Computed values

* CsGe3TaO9 (space group P-6c2): DFT (r2SCAN) nearest neighbours (Ge–O) 1.73 Å, nearest neighbours (Ta–O) 1.97 Å, nearest neighbours (Cs–O) 3.10 Å
* Cu₃In₈Ir (space group #221), at 4.5 GPa: hybrid DFT (HSE06) (remark: doubtful) density of states within about 0.4 eV of the Fermi level 0.351 states/eV per atom
* Al₂MgSe₄ (space group #166): r²SCAN+rVV10 calculated layer band gap 1.92 eV
* SrCuSi2 (space group Pnma): DFT (r2SCAN) electrons per atom (filled shells, Cu 3d) 9.7, band centre from the Fermi level (filled shells, Cu 3d) -3.40 eV, electrons per atom (filled shells, Si 3p) 3.4, band centre from the Fermi level (filled shells, Si 3p) -3.15 eV
* Hf₃Mg₂Sc₂ (space group #65): DFT (r2SCAN) states at the Fermi level 1.13 per eV per atom
* Al₃Rh (space group #194): SevenNet-l3i5 (machine-learned potential) (remark: without LO-TO splitting) highest zone-center phonon frequency 366 cm-1
* CaO₁₀V₄ (space group #25): hybrid DFT (HSE06) free path beyond which half of the heat is carried at 300 K by the Boltzmann equation in HSE06 13.4 nm, share of the heat-carrying phonons' scattering that is by four-phonon collisions at 300 K by the Boltzmann equation in HSE06 16.8 %
* CaPtSi₃ (space group #107): DFT (r2SCAN) shear modulus 48.8 GPa, Young's modulus 128 GPa, Poisson ratio 0.31, density 6.04 g/cm³, hydrostatic bulk modulus 111 GPa, universal anisotropy index 0.18
* Al₅IrLaPt (space group #44): DFT (r2SCAN) field gradient Vzz (La) 17.5 ×10²¹ V/m², field gradient's asymmetry (La) 0.26, quadrupole coupling size (La) 86.9 MHz, highest NQR line (La) 18.5 MHz
* cubic GeTe(100)/BiOBr(001): r²SCAN+rVV10 work of separation 0.244 J/m², shortest distance across 3.54 Å, interface dipole -0.0936 eV
* Sr4Pt3Ga (space group Pmm2): DFT (r2SCAN) states at the Fermi level per eV per atom of its element (Sr 4d) 0.27, states at the Fermi level per eV per atom of its element (Pt 5d) 0.13, states at the Fermi level per eV per atom of its element (Ga 4s) 0.026, states at the Fermi level per eV per atom of its element (Ga 4p) 0.72
* Ba₂HfSe₄ (space group #139), +1.5% biaxial strain in the (001) plane, other dimensions held: DFT (r2SCAN) calculated smallest direct gap 1.069 eV